First-principles data

According to r²SCAN, CaMnOSe (Cmc21, no. 36) (at a temperature of 300 K) has a lattice component of thermal conductivity (κl) of 3.7 W/m-K, a lattice thermal conductivity κ_pure of isotopically pure material of 3.7 W/m-K, a lattice contribution to the thermal conductivity with 100 nm grains of 2.6 W/m-K, a lattice thermal diffusivity (D_lat) of 2.0 mm²/s, a constant-volume heat capacity of 1.89 MJ/(m³ K) and a mode-heat-capacity-weighted average anharmonic linewidth as a percentage of frequency of 1.9.